Within r2SCAN+rVV10, C10H20Cl2CuN4O10 (P-1, #2) is found to have an effective density of states in the valence band at room temperature of 6.5e+20 cm⁻³, a spacing between the uppermost valence band and the next one of like spin of 0.01 eV and a magnitude of the VBM offset between spin channels of 0.04 eV.

K2MnVF6 (Fm-3m, #225) was studied in r2SCAN+U, where its effective density of states in the valence band at room temperature equals 3.6e+21 cm⁻³, its spacing between the uppermost valence band and the next one of like spin equals 0.00 eV and its magnitude of the VBM offset between spin channels equals 2.08 eV.

Within r2SCAN+U, CrRuF6 (R-3, #148) is found to have an effective density of states in the valence band at room temperature of 1.1e+21 cm⁻³, a spacing between the uppermost valence band and the next one of like spin of 0.00 eV and a magnitude of the VBM offset between spin channels of 0.45 eV.

Within r2SCAN+rVV10, Y7PtBr12 (R-3) is found to have an effective density of states in the valence band at room temperature of 2.9e+19 cm⁻³, a spacing between the uppermost valence band and the next one of like spin of 0.47 eV and a magnitude of the VBM offset between spin channels of 0.38 eV.

Within DFT (r2SCAN), Sr2EuSbO6 (R-3, #148) is found to have an effective density of states in the valence band at room temperature of 2.3e+20 cm⁻³, a spacing between the uppermost valence band and the next one of like spin of 0.00 eV and a magnitude of the VBM offset between spin channels of 0.82 eV.

Within r2SCAN+U, hexagonal CsNiF3 is found to have an effective density of states in the valence band at room temperature of 1.1e+21 cm⁻³, a spacing between the uppermost valence band and the next one of like spin of 0.00 eV and a magnitude of the VBM offset between spin channels of 0.12 eV.

Within r2SCAN+rVV10, RbAgScCl6 (C2, #5) is found to have an effective density of states in the valence band at room temperature of 2.9e+20 cm⁻³, a spacing between the uppermost valence band and the next one of like spin of 0.37 eV and a magnitude of the VBM offset between spin channels of 0.28 eV.

BaVSe3 (P21/m) was studied in r2SCAN+rVV10, where its effective density of states in the valence band at room temperature equals 9.9e+20 cm⁻³, its spacing between the uppermost valence band and the next one of like spin equals 0.00 eV and its magnitude of the VBM offset between spin channels equals 0.13 eV.